Simulation summary

At the r2SCAN+rVV10 level, HgSr₂ (I4/mmm, No. 139) shows a total spin moment per formula unit of 0.00 μB.
At the DFT-r2SCAN level, CrSi₃Ti₄ (I4/mcm, No. 140) shows a total magnetic moment of 0.00 μB per formula unit.
At the PBE+D3(BJ) level, NbReS₄ (P-6m2, No. 187) shows a magnetic moment of 0.21 μB/formula unit.
According to DFT-r2SCAN, B₄NiU (I4/mmm, No. 139) has a magnetic moment of 0.00 μB/formula unit.
At the DFT-r2SCAN level, H₂Li₃P (R3c, No. 161) shows a total spin moment of 0.00 μB/formula unit.
According to DFT-PBEsol, MgNi₃ (P6₃/mmc, No. 194) (remark: another spin order may be lower) has a net magnetic moment of 1.14 μB per formula unit.
At the PBEsol+U level, F₆TiV (I4/mmm, No. 139) shows a total spin moment of 0.00 μB/formula unit.
At the PBEsol+SOC level, HfV2Se6 (C2/m) shows a magnetic moment per formula unit of 2.13 μB.